Calculated properties

Task: estimate the PBEsol result for SrCuBiTe3 (space group P2_1/m).
Answer: unit cell volume 369.2 Å³ and number of formula units Z 2

Task: estimate the PBEsol result for FeAs2 (space group I4/mcm).
Answer: unit cell volume (12 atoms) 168.1 Å³ and volume per atom 14.01 Å³

Q: What does r2SCAN give for PbLaY3Ge3O13 (space group P6_3)?
A: The cell volume is 572.5 Å³ and the number of formula units Z is 2.

Q: What does r2SCAN give for FrAu3Se2 (space group C2/m)?
A: The unit cell volume is 387.1 Å³ and the number of atoms in the cell is 12.

Q: What does r2SCAN+rVV10 give for MnCuZnP2 (space group Cm)?
A: The conventional cell volume is 310.0 Å³, the number of formula units Z is 4 and the volume per atom is 15.50 Å³.

Q: What does r2SCAN give for Mo15Se19 (space group R-3c)?
A: The volume of the unit cell (hexagonal axes, 204 atoms) is 4765 Å³.

Task: estimate the PET-OMat-S+D3(BJ) (machine-learned potential) result for Pb2SiGeN4 (space group P3m1).
Answer: volume of the unit cell 125.1 Å³ and number of atoms in the cell 8

Task: estimate the HSE06+D3 result for CdGa2Se2S2 (space group P2_1).
Answer: unit cell volume 326.3 Å³ and number of atoms in the cell 14